Calculated properties

crystal  space group  case  theory  hole mass in HSE06, in the lightest direction [mₑ]  hole mass in HSE06, in the heaviest direction [mₑ]  assured density-of-states mass of the holes in HSE06 [mₑ]  complexity factor of the holes in HSE06  assured complexity factor of the holes in HSE06  least vertical distance from the holes' band to the next, near its edge, in HSE06 [eV]
TeS₇  #4  carriers: holes  HSE06 hybrid DFT  0.58  10.99  2.58  2.3  2.3  0.01